Calculated properties

| formula | space group | functional | result |
|---|---|---|---|
| cubic potassium cerium plutonium oxide K2CePuO6 | Fm-3m, #225 | r²SCAN shifted to the HSE06 gap | direct absorption at 589 nm 0.00 per μm |
| cubic cadmium cobalt selenide CdCo2Se4 | Fd-3m, #227 | r²SCAN shifted to the HSE06 gap | direct absorption at 589 nm 16 per μm; efficiency of an ideal solar cell 0.5 μm thick by direct absorption 13.4 % |
| trigonal rubidium lithium bismuth fluoride RbLiBiF6 | P-31c, #163 | r²SCAN shifted to the HSE06 gap | direct absorption at 589 nm 0.00 per μm |
| vacancy-ordered double perovskite Cs2RuBr6 | - | r²SCAN+rVV10 shifted to the HSE06 gap | direct absorption at 589 nm 0.00 per μm; efficiency of an ideal solar cell 0.5 μm thick by direct absorption 16.3 % |
| cubic francium potassium ruthenium fluoride Fr2KRuF6 | Fm-3m, #225 | r²SCAN shifted to the HSE06 gap | direct absorption at 589 nm 0.00 per μm; efficiency of an ideal solar cell 0.5 μm thick by direct absorption 0.1 % |
| triclinic C17H16N2S | P-1, #2 | r²SCAN+rVV10 shifted to the HSE06 gap | direct absorption at 589 nm 0.00 per μm |
| Cs2AgAsBr6 | Fm-3m | r²SCAN+rVV10 shifted to the HSE06 gap | direct absorption at 589 nm 0.00 per μm; efficiency of an ideal solar cell 0.5 μm thick by direct absorption 4.5 % |
| cubic Ce-Au-Bi compound Ce3Au3Bi4 | I-43d, #220 | r²SCAN+rVV10 shifted to the HSE06 gap | direct absorption at 589 nm 75 per μm; efficiency of an ideal solar cell 0.5 μm thick by direct absorption 25.9 % |